When CeLi₂Au₃ (P4/mmm, #123) is calculated with r2SCAN, the cell volume V is 106.2 Å³ and the number of atoms in the cell is 6.

We ran PBEsol on ordered La₂Cu₄GeSb₀.₅P₂.₅ (Fmm2, #42) and found that its cell volume V is 1367 Å³, its number of atoms in the cell is 80 and its volume per atom is 17.09 Å³.

When Mn₃Co₄Zn (R3̄m, #166) is calculated with PBEsol, the cell volume V (hexagonal axes) is 263.5 Å³ and the number of atoms in the cell is 24.

We ran PW91 on HfTiN₂ (P6̄m2, #187) and found that its cell volume V is 42.82 Å³ and its number of formula units Z is 1.

We ran r²SCAN+D3(BJ) on LaGa4 (I4/mmm) and found that its cell volume V is 202.0 Å³, its number of atoms in the cell is 10 and its volume per atom is 20.20 Å³.

We ran PBEsol on Er₃GaO (Pm3̄m, #221) and found that its cell volume V (5 atoms) is 100.3 Å³.

We ran MACE-MPA-0 (machine-learned potential) on ordered Mg₀.₄Zn₀.₆O (Cm, #8) and found that its cell volume V (20 atoms) is 246.5 Å³.

We ran PBEsol on W₂GeSi₃ (Amm2, #38) and found that its cell volume V is 165.1 Å³ and its number of formula units Z is 2.